Calculations on holes in the valence band of monoclinic InAsTe3 [No. 11] with HSE06 + spin-orbit coupling yield a Seebeck coefficient at 300 K (doping 1e+18 per cm³) of 12 μV/K, a Seebeck coefficient at 300 K (doping 1e+19 per cm³) of 280 μV/K, a Seebeck coefficient at 300 K (doping 1e+20 per cm³) of 188 μV/K and a Seebeck coefficient at 300 K (doping 1e+21 per cm³) of 63 μV/K.

With r²SCAN + spin-orbit coupling, we obtain for conduction electrons in antifluorite disodium telluride a Seebeck coefficient at 300 K (doping 1e+18 per cm³) of -311 μV/K, a Seebeck coefficient at 300 K (doping 1e+19 per cm³) of -134 μV/K and a Seebeck coefficient at 300 K (doping 1e+20 per cm³) of -36 μV/K.

With HSE06 + spin-orbit coupling, we obtain for electrons in K2PtCl4 [P4/mmm] a Seebeck coefficient at 300 K (doping 1e+18 per cm³) of -524 μV/K, a Seebeck coefficient at 300 K (doping 1e+19 per cm³) of -328 μV/K, a Seebeck coefficient at 300 K (doping 1e+20 per cm³) of -149 μV/K and a Seebeck coefficient at 300 K (doping 1e+21 per cm³) of -44 μV/K.

Calculations on conduction electrons in cubic thallium hexachlorostannate [No. 225] with r²SCAN + spin-orbit coupling yield a Seebeck coefficient at 300 K (doping 1e+18 per cm³) of -389 μV/K, a Seebeck coefficient at 300 K (doping 1e+19 per cm³) of -200 μV/K and a Seebeck coefficient at 300 K (doping 1e+20 per cm³) of -63 μV/K.

With HSE06 + spin-orbit coupling, we obtain for holes in the valence band of alpha-zirconium oxyphosphate a Seebeck coefficient at 300 K (doping 1e+18 per cm³) of 704 μV/K, a Seebeck coefficient at 300 K (doping 1e+19 per cm³) of 506 μV/K, a Seebeck coefficient at 300 K (doping 1e+20 per cm³) of 308 μV/K and a Seebeck coefficient at 300 K (doping 1e+21 per cm³) of 125 μV/K.

Calculations on conduction electrons in monoclinic yttrium pentaphosphide [No. 11] with r²SCAN + spin-orbit coupling (remark: The undoped crystal's own electrons and holes change the coefficient by 10 μV/K or more up to 10¹⁹ per cm³ at 600 K and up to 10¹⁹ at 900 K, and the second set's often at heavier doping and lower temperature too. Those values hang on the gap, and on giving electrons and holes the same relaxation time. r2SCAN usually makes a gap too narrow. HSE06 gives these bands a gap of 0.70 eV) yield a Seebeck coefficient at 300 K (doping 1e+18 per cm³) of -430 μV/K, a Seebeck coefficient at 300 K (doping 1e+19 per cm³) of -236 μV/K and a Seebeck coefficient at 300 K (doping 1e+20 per cm³) of -74 μV/K.

Calculations on conduction electrons in rhombohedral rhodium sulphate [No. 148] with r²SCAN + spin-orbit coupling (remark: The electrons are so heavy that they may hop rather than move in bands, which the calculation assumes) yield a Seebeck coefficient at 300 K (doping 1e+18 per cm³) of -748 μV/K, a Seebeck coefficient at 300 K (doping 1e+19 per cm³) of -549 μV/K, a Seebeck coefficient at 300 K (doping 1e+20 per cm³) of -350 μV/K and a Seebeck coefficient at 300 K (doping 1e+21 per cm³) of -148 μV/K.

With HSE06 + spin-orbit coupling, we obtain for holes in the valence band of orthorhombic AgInSeS [No. 24] a Seebeck coefficient at 300 K (doping 1e+18 per cm³) of 471 μV/K, a Seebeck coefficient at 300 K (doping 1e+19 per cm³) of 283 μV/K, a Seebeck coefficient at 300 K (doping 1e+20 per cm³) of 142 μV/K and a Seebeck coefficient at 300 K (doping 1e+21 per cm³) of 60 μV/K.

With r²SCAN + spin-orbit coupling, we obtain for electrons in BaPd2S4 [P21/m] (remark: The undoped crystal's own electrons and holes change the coefficient by 10 μV/K or more up to 10¹⁸ per cm³ at 900 K, and the second set's often at heavier doping and lower temperature too. Those values hang on the gap, and on giving electrons and holes the same relaxation time. r2SCAN usually makes a gap too narrow. HSE06 gives these bands a gap of 1.78 eV) a Seebeck coefficient at 300 K (doping 1e+18 per cm³) of -492 μV/K, a Seebeck coefficient at 300 K (doping 1e+19 per cm³) of -295 μV/K, a Seebeck coefficient at 300 K (doping 1e+20 per cm³) of -118 μV/K and a Seebeck coefficient at 300 K (doping 1e+21 per cm³) of -28 μV/K.

Calculations on holes in CsLuCdTe3 [Cmcm] with r²SCAN + spin-orbit coupling yield a Seebeck coefficient at 300 K (doping 1e+18 per cm³) of 414 μV/K, a Seebeck coefficient at 300 K (doping 1e+19 per cm³) of 225 μV/K, a Seebeck coefficient at 300 K (doping 1e+20 per cm³) of 87 μV/K and a Seebeck coefficient at 300 K (doping 1e+21 per cm³) of 21 μV/K.

Calculations on conduction electrons in rhombohedral Ag3NSeO3 [No. 161] with HSE06 + spin-orbit coupling yield a Seebeck coefficient at 300 K (doping 1e+18 per cm³) of -387 μV/K, a Seebeck coefficient at 300 K (doping 1e+19 per cm³) of -198 μV/K and a Seebeck coefficient at 300 K (doping 1e+20 per cm³) of -60 μV/K.

Calculations on holes in the valence band of orthorhombic tantalum nickel sulfide [No. 63] with HSE06 + spin-orbit coupling yield a Seebeck coefficient at 300 K (doping 1e+18 per cm³) of 519 μV/K, a Seebeck coefficient at 300 K (doping 1e+19 per cm³) of 323 μV/K and a Seebeck coefficient at 300 K (doping 1e+20 per cm³) of 141 μV/K.

With HSE06 + spin-orbit coupling, we obtain for holes in Na3In(PO4)2 [C2/m] a Seebeck coefficient at 300 K (doping 1e+18 per cm³) of 603 μV/K, a Seebeck coefficient at 300 K (doping 1e+19 per cm³) of 406 μV/K, a Seebeck coefficient at 300 K (doping 1e+20 per cm³) of 217 μV/K and a Seebeck coefficient at 300 K (doping 1e+21 per cm³) of 84 μV/K.

Calculations on holes in Hf2Ni2AlSb [I-42d] with HSE06 + spin-orbit coupling yield a Seebeck coefficient at 300 K (doping 1e+18 per cm³) of 622 μV/K, a Seebeck coefficient at 300 K (doping 1e+19 per cm³) of 425 μV/K, a Seebeck coefficient at 300 K (doping 1e+20 per cm³) of 239 μV/K and a Seebeck coefficient at 300 K (doping 1e+21 per cm³) of 90 μV/K.

With r²SCAN + spin-orbit coupling, we obtain for conduction electrons in monoclinic KSb2 [No. 12] (remark: The undoped crystal's own electrons and holes change the coefficient by 10 μV/K or more up to 10¹⁸ per cm³ at 600 K and up to 10¹⁹ at 900 K, and the second set's often at heavier doping and lower temperature too. Those values hang on the gap, and on giving electrons and holes the same relaxation time. r2SCAN usually makes a gap too narrow. HSE06 gives these bands a gap of 0.64 eV) a Seebeck coefficient at 300 K (doping 1e+18 per cm³) of -340 μV/K, a Seebeck coefficient at 300 K (doping 1e+19 per cm³) of -159 μV/K, a Seebeck coefficient at 300 K (doping 1e+20 per cm³) of -68 μV/K and a Seebeck coefficient at 300 K (doping 1e+21 per cm³) of -29 μV/K.

Calculations on conduction electrons in orthorhombic CsSnPS4 [No. 62] with HSE06 + spin-orbit coupling yield a Seebeck coefficient at 300 K (doping 1e+18 per cm³) of -625 μV/K, a Seebeck coefficient at 300 K (doping 1e+19 per cm³) of -427 μV/K, a Seebeck coefficient at 300 K (doping 1e+20 per cm³) of -230 μV/K and a Seebeck coefficient at 300 K (doping 1e+21 per cm³) of -43 μV/K.

With r²SCAN + spin-orbit coupling, we obtain for electrons in zinc-blende HgSe [F-43m] (remark: The undoped crystal's own electrons and holes change the coefficient by 10 μV/K or more up to 10¹⁸ per cm³ at 300 K, up to 10¹⁹ at 600 K and up to 10¹⁹ at 900 K, and the second set's often at heavier doping and lower temperature too. Those values hang on the overlap, and on giving electrons and holes the same relaxation time. r2SCAN can close a real gap. HSE06 gives these bands no gap) a Seebeck coefficient at 300 K (doping 1e+18 per cm³) of -62 μV/K, a Seebeck coefficient at 300 K (doping 1e+19 per cm³) of -77 μV/K and a Seebeck coefficient at 300 K (doping 1e+20 per cm³) of -24 μV/K.

Calculations on conduction electrons in YAM (yttrium aluminum monoclinic) with HSE06 + spin-orbit coupling yield a Seebeck coefficient at 300 K (doping 1e+18 per cm³) of -398 μV/K, a Seebeck coefficient at 300 K (doping 1e+19 per cm³) of -208 μV/K and a Seebeck coefficient at 300 K (doping 1e+20 per cm³) of -66 μV/K.

Calculations on conduction electrons in orthorhombic La3SbS6 [No. 36] with r²SCAN + spin-orbit coupling yield a Seebeck coefficient at 300 K (doping 1e+18 per cm³) of -583 μV/K, a Seebeck coefficient at 300 K (doping 1e+19 per cm³) of -386 μV/K and a Seebeck coefficient at 300 K (doping 1e+20 per cm³) of -195 μV/K.

With HSE06 + spin-orbit coupling, we obtain for holes in the valence band of FeSi-type PtGa a Seebeck coefficient at 300 K (doping 1e+18 per cm³) of 19 μV/K, a Seebeck coefficient at 300 K (doping 1e+19 per cm³) of 19 μV/K, a Seebeck coefficient at 300 K (doping 1e+20 per cm³) of 18 μV/K and a Seebeck coefficient at 300 K (doping 1e+21 per cm³) of 15 μV/K.

Calculations on conduction electrons in monoclinic C3H8CaNO7P [No. 4] with r²SCAN + spin-orbit coupling yield a Seebeck coefficient at 300 K (doping 1e+18 per cm³) of -642 μV/K, a Seebeck coefficient at 300 K (doping 1e+19 per cm³) of -444 μV/K, a Seebeck coefficient at 300 K (doping 1e+20 per cm³) of -249 μV/K and a Seebeck coefficient at 300 K (doping 1e+21 per cm³) of -85 μV/K.

With HSE06 + spin-orbit coupling, we obtain for holes in Ba4Bi2O [P21/m] a Seebeck coefficient at 300 K (doping 1e+18 per cm³) of 400 μV/K, a Seebeck coefficient at 300 K (doping 1e+19 per cm³) of 216 μV/K and a Seebeck coefficient at 300 K (doping 1e+20 per cm³) of 84 μV/K.

Calculations on electrons in Ba2TiO4 [I4/mmm] with HSE06 + spin-orbit coupling yield a Seebeck coefficient at 300 K (doping 1e+18 per cm³) of -541 μV/K, a Seebeck coefficient at 300 K (doping 1e+19 per cm³) of -342 μV/K, a Seebeck coefficient at 300 K (doping 1e+20 per cm³) of -146 μV/K and a Seebeck coefficient at 300 K (doping 1e+21 per cm³) of -20 μV/K.

With r²SCAN + spin-orbit coupling, we obtain for electrons in Ag3Sc3TiS8 [R-3m] (remark: The undoped crystal's own electrons and holes change the coefficient by 10 μV/K or more up to 10¹⁸ per cm³ at 600 K and up to 10¹⁹ at 900 K, and the second set's often at heavier doping and lower temperature too. Those values, of which some even have their sign reversed, hang on the gap, and on giving electrons and holes the same relaxation time. r2SCAN usually makes a gap too narrow. HSE06 gives these bands a gap of 1.61 eV) a Seebeck coefficient at 300 K (doping 1e+18 per cm³) of -720 μV/K, a Seebeck coefficient at 300 K (doping 1e+19 per cm³) of -522 μV/K, a Seebeck coefficient at 300 K (doping 1e+20 per cm³) of -326 μV/K and a Seebeck coefficient at 300 K (doping 1e+21 per cm³) of -140 μV/K.